First-principles data

[MACE-MPA-0+D3(BJ) (machine-learned potential)] Te4As3PO2 in No. 8: unit cell volume = 530.6 Å³, number of atoms in the cell = 20
[GGA-PBEsol] FeSe in P63/mmc: unit cell volume = 59.04 Å³, number of formula units Z = 2
[GGA-PBE] Pt2CsSe3 in No. 166: unit cell volume (hexagonal axes) = 1079 Å³, number of atoms in the cell = 36
[AFQMC] cubic CaGeO3 perovskite: unit cell volume = 52.03 Å³, number of formula units Z = 1
[r2SCAN meta-GGA] Ni3Mg2As in No. 194: unit cell volume = 160.5 Å³, number of atoms in the cell = 12
[r2SCAN meta-GGA] Hf6Ni7Ga16 in Fm-3m: unit cell volume (Z = 4) = 1704 Å³, volume per atom = 14.69 Å³
[r2SCAN+rVV10] Pd2Si in P-62m: unit cell volume = 125.7 Å³, number of formula units Z = 3
[r2SCANh] Ti2PbBaO6 in No. 186: unit cell volume = 521.6 Å³, number of formula units Z = 4
[MACE-MPA-0 (machine-learned potential)] ScInO3 in No. 74: unit cell volume (Z = 4) = 253.7 Å³
[rVV10] Ge4SSe7 in No. 156: unit cell volume = 280.1 Å³, number of formula units Z = 1, volume per atom = 23.34 Å³
[r2SCAN+rVV10] PdRbCsC2 in No. 156: unit cell volume = 136.7 Å³, number of atoms in the cell = 5
[r2SCAN meta-GGA] NaAgAl2S2Te2 in C2: unit cell volume = 420.4 Å³, number of atoms in the cell = 16